compound & space group & theory & result \\
\hline
trigonal MgZnO$_{2}$ & P3m1, #156 & r2SCAN meta-GGA & unit-cell volume 47.23 Å³; number of formula units Z 1 \\
trigonal BaLaNi$_{2}$Bi$_{2}$ & P$\bar{3}$m1, #164 & r2SCAN meta-GGA & unit-cell volume 164.4 Å³; number of atoms in the cell 6; volume per atom 27.40 Å³ \\
SrNiAgSi & R3m & r2SCAN meta-GGA & unit-cell volume (hexagonal axes) 248.1 Å³; number of formula units Z 3 \\
monoclinic W$_{2}$Rh$_{3}$Pt$_{3}$ & Pm, #6 & r2SCAN meta-GGA & unit-cell volume (8 atoms) 117.2 Å³; volume per atom 14.65 Å³ \\
trigonal ordered Ge$_{0.125}$Si$_{0.875}$ & P3m1, #156 & r2SCAN meta-GGA & unit-cell volume (8 atoms) 163.5 Å³ \\
cubic MgNi$_{4}$In & F$\bar{4}$3m, #216 & r2SCAN meta-GGA & unit-cell volume (Z = 4) 314.9 Å³ \\
MgTa2B6 & P6/mmm & DFT (PBE) & unit-cell volume 84.42 Å³; number of formula units Z 1; volume per atom 9.380 Å³ \\
hexagonal MoPt$_{3}$ & P6$_{3}$/mmc, #194 & TM & unit-cell volume (Z = 2) 120.6 Å³; volume per atom 15.07 Å³ \\
triclinic CuC$_{10}$N$_{2}$H$_{8}$I$_{2}$Cl$_{2}$ & P$\bar{1}$, #2 & r²SCAN+rVV10 & unit-cell volume (25 atoms) 330.8 Å³ \\
CsLiTl2Cl6 & F-43m & rev-vdW-DF2 & unit-cell volume 1088 Å³; number of formula units Z 4 \\
rhombohedral La$_{2}$TeI$_{2}$ & R$\bar{3}$m, #166 & PBE+D3(BJ) & unit-cell volume (hexagonal axes, 15 atoms) 560.2 Å³ \\
triclinic AgInO(AsO$_{4}$) & P$\bar{1}$, #2 & HSE06+D3 & unit-cell volume (16 atoms) 205.1 Å³ \\
La5V2O12 & C2 & r²SCAN+U & unit-cell volume (Z = 2) 572.7 Å³ \\
Be3Al2Si6O18 & P6/mcc & r2SCAN meta-GGA & unit-cell volume (Z = 2) 677.4 Å³ \\
cubic Laves phase NbCr$_{2}$ & - & vdW-DF3-opt2 & unit-cell volume (Z = 8) 328.3 Å³ \\
monoclinic Ac$_{2}$Lu$_{2}$Te$_{3}$S$_{3}$ & Cm, #8 & r2SCAN meta-GGA & unit-cell volume (20 atoms) 592.2 Å³ \\
Cs2SiAs2 & Ibam & DFT (PBEsol) & unit-cell volume (Z = 4) 693.8 Å³ \\
Hg2Zn3SSe4 & R3m & MACE-MPA-0 (machine-learned potential) & unit-cell volume (hexagonal axes) 771.7 Å³; number of formula units Z 3 \\
cubic Fe$_{2}$GeO$_{4}$ (iron orthogermanate) & Fd$\bar{3}$m, #227 & DFT (PBE) & unit-cell volume (Z = 8) 603.7 Å³; volume per atom 10.78 Å³ \\
orthorhombic SrSc$_{2}$SiO$_{6}$ & Pnma, #62 & r2SCAN meta-GGA & unit-cell volume 537.2 Å³; number of formula units Z 4 \\
tetragonal Sn$_{3}$C$_{2}$ & I$\bar{4}$m2, #119 & SevenNet-0 (machine-learned potential) & unit-cell volume 383.4 Å³; number of formula units Z 4; volume per atom 19.17 Å³ \\
hexagonal TlAuTe & P6$_{3}$/mmc, #194 & r²SCAN+rVV10 & unit-cell volume 175.1 Å³; number of formula units Z 2 \\
monoclinic RuPtNi$_{2}$Si$_{4}$ & Pm, #6 & PET-OMat-S (machine-learned potential) & unit-cell volume 107.4 Å³; number of atoms in the cell 8 \\
HfSiO4 & Cmmm & AM05 & unit-cell volume (12 atoms) 121.2 Å³ \\